Calculated properties

* triclinic Bi4MnFe3O12 in P1, no. 1: Boltzmann equation in r²SCAN+U (remark: without scattering by spins) ratio of the best direction's lattice thermal conductivity to the worst's at 300 K by the Boltzmann equation in r2SCAN+U 1.31, lattice thermal conductivity in its worst direction at 300 K by the Boltzmann equation in r2SCAN+U 2.29 W/(m K), mean lattice thermal conductivity in r2SCAN+U at 300 K 2.70 W/(m K)